Calculations on Ba2Zn3Ga5 (space group Ibam) with DFT (r2SCAN) yield a reflectivity for light of wavelength 450 nm of 55 %, a reflectivity for light of wavelength 550 nm of 55 %, a reflectivity for light of wavelength 633 nm of 55 % and a reflectivity for light of wavelength 650 nm of 55 %.